DFT (r2SCAN) run on Zr9Re4P (P63/mmc, no. 194) finished: unit cell volume = 557.5 Å³, number of formula units Z = 2
DFT (r2SCAN) run on Sc2InN2 (Pmmn, no. 59) finished: cell volume (40 atoms) = 583.6 Å³, volume per atom = 14.59 Å³